potassium lanthanum sulfide in R-3m, #166, Zr substitutional on La (ZrLa) | r2SCAN+rVV10 with HSE06 band edges (remark: further charges may be stable) | number of unpaired spins in charge state +1 0.00 | number of unpaired spins in charge state 0 1
NiSiSe3 in C2/m, #12 | r2SCAN+rVV10 | computed Eg 0.85 eV
alpha-alumina, La–Hf complex (LaAl–HfAl) | DFT-HSE06 (remark: some electrons of Hf_Al–La_Al(-2) may be the host's own; the host may rearrange around Hf_Al–La_Al(-2); some electrons of Hf_Al(-2) may be the host's own) | E_bind (Fermi energy at the conduction band edge, positive if bound) 0.78 eV
I4/mcm Hf2Si(101) on top of P6_3/mmc GaSe(0001) | r2SCAN+rVV10 | shortest interfacial contact distance 2.71 Å | interface dipole -0.57 eV